compound & space group & theory & result \\
\hline
trigonal Ba$_{3}$Ge$_{6}$N$_{2}$O$_{12}$ & P$\bar{3}$, no. 147 & r2SCAN & distance between the nearest germanium and oxygen atoms 1.70 Å; distance between the nearest germanium and nitrogen atoms 1.84 Å; distance between the nearest barium and oxygen atoms 2.81 Å \\
orthorhombic AgF$_{8}$Na$_{2}$Pb & Cmmm, no. 65 & r2SCAN & distance between the nearest silver and fluorine atoms 2.01 Å; distance between the nearest lead and fluorine atoms 2.06 Å; distance between the nearest sodium and fluorine atoms 2.25 Å \\
tetragonal HoO$_{8}$PaSi$_{2}$ & I$\bar{4}$m2, no. 119 & r2SCAN & distance between the nearest silicon and oxygen atoms 1.63 Å; distance between the nearest protactinium and oxygen atoms 2.25 Å; distance between the nearest holmium and oxygen atoms 2.27 Å \\
orthorhombic CrO$_{4}$Zn$_{2}$ & Imma, no. 74 & r²SCAN+U & distance between the nearest chromium and oxygen atoms 1.90 Å; distance between the nearest zinc and oxygen atoms 1.95 Å \\
monoclinic Am$_{2}$O$_{6}$TaY & P2$_{1}$/c, no. 14 & r2SCAN & distance between the nearest tantalum and oxygen atoms 2.01 Å; distance between the nearest yttrium and oxygen atoms 2.25 Å; distance between the nearest americium and oxygen atoms 2.47 Å \\
LaCrSi & Pnma & r2SCAN & distance between the nearest chromium and silicon atoms 2.65 Å; distance between the nearest lanthanum and chromium atoms 3.13 Å \\
monoclinic Al$_{2}$CaO$_{10}$Si$_{3}$ & Cc, no. 9 & r2SCAN & distance between the nearest silicon and oxygen atoms 1.57 Å; distance between the nearest aluminum and oxygen atoms 1.72 Å; distance between the nearest calcium and oxygen atoms 2.40 Å \\
C13H12Cl2O5 & P21 & r²SCAN+rVV10 & distance between the nearest hydrogen and oxygen atoms 0.97 Å; distance between the nearest carbon and hydrogen atoms 1.08 Å; distance between the nearest carbon and oxygen atoms 1.23 Å; NN C–C separation 1.34 Å; distance between the nearest carbon and chlorine atoms 1.78 Å \\
tetragonal Al$_{2}$MoZn & I4/mmm, no. 139 & r2SCAN & NN Al–Al separation 2.66 Å; distance between the nearest molybdenum and zinc atoms 2.66 Å \\
LiEuYS3 & C2/m & r2SCAN & distance between the nearest lithium and sulfur atoms 2.47 Å; distance between the nearest yttrium and sulfur atoms 2.71 Å; distance between the nearest europium and sulfur atoms 2.94 Å \\
orthorhombic strontium stannate & C222$_{1}$, no. 20 & r2SCAN & distance between the nearest tin and oxygen atoms 2.04 Å; distance between the nearest strontium and oxygen atoms 2.47 Å \\
orthorhombic CuIr$_{2}$Mg$_{5}$ & Pbam, no. 55 & r2SCAN & distance between the nearest magnesium and copper atoms 2.61 Å; distance between the nearest magnesium and iridium atoms 2.72 Å \\